DFT results

MnNa3Pu2S6 (C2/m, no. 12) by r2SCAN -> Mn-site μ_spin magnitude (incl. SOC) 4.41 μB, Pu-site μ_spin magnitude (incl. SOC) 4.22 μB, net spin magnetic moment including spin–orbit interaction 13.69 μB per formula unit